Calculated properties

With GGA-PBEsol, we obtain for Nb2WMo [No. 225] a ΘD (elastic) of 362.8 K.

Calculations on In2GaAlSb4 [No. 82] with GGA-PBEsol yield a ΘD (elastic) of 227.3 K.

Calculations on RbNaZn2P2 [No. 164] with GGA-PBEsol yield a ΘD (elastic) of 328.1 K.

With HSE, we obtain for CaLaZn [No. 107] a ΘD (elastic) of 224.9 K.

Calculations on TiIr [No. 63] with GGA-PBEsol yield a ΘD (elastic) of 345.6 K.

With GGA-PBEsol, we obtain for Cs2NbSeCl5 [No. 107] a ΘD (elastic) of 133.0 K.

Calculations on VMo2 [No. 11] with PET-OMat-S (machine-learned potential) yield a ΘD (elastic) of 414.3 K.

Calculations on FePdNi [No. 107] with EAM (force field) yield a ΘD (elastic) of 294.9 K.

Calculations on Ba2PbCaSe3S [No. 1] with PET-MAD-S 1.6 (machine-learned potential) yield a ΘD (elastic) of 239.6 K.

Calculations on SrLu2F8 [No. 12] with PET-MAD-S 1.6 (machine-learned potential) yield a ΘD (elastic) of 320.0 K.